DFT (PBE) gives PtNiGe2 in Pmc21 a cell volume V of 122.3 Å³, a number of atoms in the cell of 8 and a volume per atom of 15.29 Å³.